DFT results

PuK3F6 (P21/c) by r²SCAN => local magnetic moment on Pu 4.37 μB
PuU2O6 (Immm) by r2SCAN+U => local magnetic moment on U 1.64 μB, local magnetic moment on Pu 3.83 μB
CaAg2CuF6 (P21/c) by r²SCAN => local magnetic moment on Cu 0.78 μB
Sn2ZnSc6 (P-62m) by r²SCAN => local magnetic moment on Sn -0.06 μB
In2CuRh4Ni (P4/mmm) by r²SCAN => local magnetic moment on Ni 1.18 μB, local magnetic moment on Rh 0.40 μB
UOSe (P4/nmm) by r²SCAN => local magnetic moment on U 1.73 μB, local magnetic moment on O -0.05 μB, local magnetic moment on Se -0.05 μB; vs lab value: ordered moment 2.21 μB (for U, neutron diffraction)
Ni14CoMo (Amm2) by r²SCAN => local magnetic moment on Mo -0.14 μB, local magnetic moment on Co 1.62 μB
Co3S8 (R-3) by r²SCAN => local magnetic moment on Co 0.46 μB
Mn2Sc2GeSiC (Cm) by r²SCAN => local magnetic moment on Ge -0.03 μB, local magnetic moment on Si 0.03 μB
Pt2KF11 (Ibam) by r²SCAN => local magnetic moment on Pt 0.39 μB
RuNaRb2F6 (Fm-3m) by r²SCAN => local magnetic moment on F 0.00 μB
Fe3Ge (Fm-3m) by r²SCAN => local magnetic moment on Ge -0.06 μB
Rh5MnSc2B2 (P4/mbm) by r²SCAN => local magnetic moment on Sc -0.10 μB, local magnetic moment on Mn 3.89 μB
Ag5CeBa2S6 (C2/m) by r²SCAN => local magnetic moment on Ce 1.00 μB
Zr2Cr3Fe (C2/m) by r²SCAN => local magnetic moment on Zr -0.05 μB, local magnetic moment on Fe -2.53 μB
PtZn3Eu4Ba4O15 (P63mc) by r²SCAN => local magnetic moment on Pt -0.06 μB
NpCu2Sb2O4Se2 (C2/m) by r²SCAN => local magnetic moment on Np 2.67 μB
Co2FeZr (R-3m) by r²SCAN => local magnetic moment on Co 1.53 μB
NiRh4Ir7 (P-1) by r²SCAN => local magnetic moment on Ni 0.87 μB
Ni9CoHf2 (P4/mmm) by r²SCAN => local magnetic moment on Co 2.22 μB
Am3U2O10 (C2/m) by r2SCAN+U => local magnetic moment on U 0.96 μB